Computed values

1. tetragonal AsNbO$_5$ (space group P4/n): r2SCAN meta-GGA field gradient Vzz (Nb) -0.89 ×10²¹ V/m², field gradient's asymmetry (Nb) 0.00, quadrupole coupling size (Nb) 6.88 MHz, highest NQR line (Nb) 1.15 MHz, field gradient Vzz (As) 3.46 ×10²¹ V/m², field gradient's asymmetry (As) 0.00
2. tetragonal RuScSn$_2$ (space group I4/mmm): r2SCAN meta-GGA field gradient Vzz (Sc) 0.24 ×10²¹ V/m², field gradient's asymmetry (Sc) 0.00, quadrupole coupling size (Sc) 1.28 MHz, highest NQR line (Sc) 0.274 MHz, field gradient Vzz (Ru) 0.42 ×10²¹ V/m², field gradient's asymmetry (Ru) 0.00
3. hexagonal Fe$_6$MgP$_4$ (space group P$\bar{6}$m2): r2SCAN meta-GGA field gradient Vzz (Mg) 0.28 ×10²¹ V/m², field gradient's asymmetry (Mg) 0.05, quadrupole coupling size (Mg) 1.36 MHz, highest NQR line (Mg) 0.407 MHz
4. K2TlAgF6 (space group P21/c): r2SCAN meta-GGA field gradient Vzz (K) -1.17 ×10²¹ V/m², field gradient's asymmetry (K) 0.53, quadrupole coupling size (K) 1.70 MHz, highest NQR line (K) 0.888 MHz, field gradient Vzz (Tl) 2.22 ×10²¹ V/m², field gradient's asymmetry (Tl) 0.53
5. Ni2RuPt (space group P4/mmm): r2SCAN meta-GGA field gradient Vzz (Ni) 0.96 ×10²¹ V/m², field gradient's asymmetry (Ni) 0.00, quadrupole coupling size (Ni) 3.77 MHz, highest NQR line (Ni) 1.89 MHz, field gradient's asymmetry (Ru) 0.00
6. Li5Pd6Ge (space group Cmmm): r2SCAN meta-GGA field gradient Vzz (Ge) 0.87 ×10²¹ V/m², field gradient's asymmetry (Ge) 0.52, quadrupole coupling size (Ge) 4.13 MHz, highest NQR line (Ge) 0.674 MHz
7. SrMgF4 (space group Cmc21): r2SCAN meta-GGA field gradient Vzz (Sr) 8.78 ×10²¹ V/m², field gradient's asymmetry (Sr) 0.23, quadrupole coupling size (Sr) 64.7 MHz, highest NQR line (Sr) 10.7 MHz, field gradient Vzz (Mg) -0.168 ×10²¹ V/m², field gradient's asymmetry (Mg) 0.26
8. tetragonal AuNbPdRh (space group I$\bar{4}$m2): r2SCAN meta-GGA field gradient Vzz (Pd) 1.96 ×10²¹ V/m², field gradient's asymmetry (Pd) 0.00, quadrupole coupling size (Pd) 31.3 MHz, highest NQR line (Pd) 9.40 MHz
9. monoclinic Ag$_2$Se$_8$Sn$_3$ (space group C2/m): r²SCAN+rVV10 field gradient Vzz (Ag) -2.28 ×10²¹ V/m², field gradient's asymmetry (Ag) 0.07
10. rhombohedral AcBaSbTe (space group R3m): r²SCAN+rVV10 field gradient Vzz (Ba) -1.11 ×10²¹ V/m², field gradient's asymmetry (Ba) 0.00, quadrupole coupling size (Ba) 6.34 MHz, highest NQR line (Ba) 3.17 MHz, field gradient Vzz (Ac) 4.00 ×10²¹ V/m², field gradient's asymmetry (Ac) 0.00
11. tetragonal AuSb$_2$Y (space group P4/nmm): r2SCAN meta-GGA field gradient Vzz (Y) 0.32 ×10²¹ V/m², field gradient's asymmetry (Y) 0.00
12. monoclinic Na$_2$NbO$_6$Ru (space group P2$_1$/c): r2SCAN meta-GGA field gradient Vzz (Na) 0.64 ×10²¹ V/m², field gradient's asymmetry (Na) 0.76, quadrupole coupling size (Na) 1.62 MHz, highest NQR line (Na) 0.884 MHz, field gradient Vzz (Ru) 0.39 ×10²¹ V/m², field gradient's asymmetry (Ru) 0.64